DFT results

Compound & Symmetry & Method & Result \\
\hline
Be₅Hf & P6/mmm, #191 & DFT-r2SCAN & unscreened plasma energy of free electrons 3.85 eV; lowest plasmon 18.70 eV; sunlight absorbed by an opaque piece 47 %; daylight through a 10 nm film 25 %; width of hyperbolic range 0.00 eV; mean interband ε2 from 800 to 2500 nm 27 \\
LaPd₂PtSi & P4mm, #99 & DFT-r2SCAN & quadrupole coupling size (Pd) 42.5 MHz; highest NQR line (Pd) 12.2 MHz; field gradient Vzz (Si) -1.15 ×10²¹ V/m²; field gradient's asymmetry (Si) 0.00 \\
DyAuIn & P-62m & DFT-r2SCAN & bulk modulus 95 GPa \\
BiGaO₆Sr₂ & I4/m, #87 & DFT-r2SCAN & electron effective mass 0.35 m_e \\